Simulation summary

According to r²SCAN, trigonal Fr3LaSb2O6 (P-3m1) has an energy above the convex hull of 0.0 meV per atom, a density of 6.48 g cm⁻³ and a formation energy E_f calculated with spin–orbit coupling (SOC) of -2.072 eV/atom. At the r²SCAN level, hexagonal CaCoOS (P6_3mc) shows an average vibrational frequency of the calcium atoms of 202 cm⁻¹, an average vibrational frequency of the cobalt atoms of 192 cm⁻¹, an average vibrational frequency of the oxygen atoms of 393 cm⁻¹ and an average vibrational frequency of the sulfur atoms of 253 cm⁻¹. At the r²SCAN level, tetragonal TmTi2Ga4 (I4/mmm) shows a partial DOS of Tm 5d states at EF per eV and Tm atom of 0.43, a partial DOS of Ti 3d states at EF per eV and Ti atom of 1.06, a partial DOS of Ga 4s states at EF per eV and Ga atom of 0.017 and a partial DOS of Ga 4p states at EF per eV and Ga atom of 0.19. At the r²SCAN level, monoclinic PtCu (C2) (-1.2% (100) biaxial strain) shows a V/N of 13.4 Å^3/atom. At the r²SCAN level, cubic Pd7Te (Fm-3m) shows an optical reflectivity R at 450 nm of 57 %, an optical reflectivity R at 550 nm of 66 %, an optical reflectivity R at 633 nm of 66 % and an optical reflectivity R at 650 nm of 66 %. At the PBEsol+DMFT level, orthorhombic MnFe2Si3 (Cmmm) shows a maximum dynamically screened moment of a d shell in the paramagnetic state of 1.385 μ_B and a maximum instantaneous local moment of a d shell of 2.245 μ_B. According to r²SCAN, tetragonal VMn2Ru3 (P4/mmm) has an unscreened Drude plasma energy of 3.55 eV, a minimum unscreened plasma energy over polarizations of 2.36 eV, a lowest plasmon frequency of 10.02 eV, a fraction of incident sunlight absorbed by an opaque specimen of 36 %, a visible transmittance T_vis at a film thickness of 10 nm of 9 % and a width of the photon-energy range with hyperbolic dispersion of 0.00 eV. According to r2SCAN+rVV10, the orthorhombic Co2Si(101)/cubic Dy2O3(110) interface has a d_min (film–substrate) of 1.68 Å and an interface dipole (ID) of 2.62 eV. According to r²SCAN, monoclinic Sc6RhAl3 (P2_1/m) has a mean Sc Bader volume of 13.1 Å^3, a mean Rh Bader volume of 31.6 Å^3 and a mean Al Bader volume of 29.2 Å^3. According to r2SCAN with HSE06 band edges, an O vacancy in zinkosite (zinc sulfate) (crystallographic site 8d, x/a = 0.12, y/b = 0.07, z/c = 0.33) (remark: further charges may be stable; By its imaginary polar vibration the perfect crystal would distort at 0 K, and these numbers are for the undistorted form) has a (2+/0) transition level above the valence band of 2.08 eV and a (2+/0) transition level below the conduction band of 4.16 eV. At the r2SCAN+rVV10 with HSE06 band edges level, the orthorhombic Ag3AsS4(110)/cubic K2PtCl6(100) interface shows a VBO (Ag3AsS4 − K2PtCl6) of 0.67 eV and a CBO (Ag3AsS4 − K2PtCl6) of -0.67 eV. At the HSE level, monoclinic Mg3ZnSi2O8 (Cm) (under uniaxial strain of +3% in the [001] direction, other dimensions fixed) shows a calculated Eg^dir of 5.433 eV, a strain energy Es of 8.358 meV per atom and a uniaxial normal stress (compression negative) of 9.818 GPa.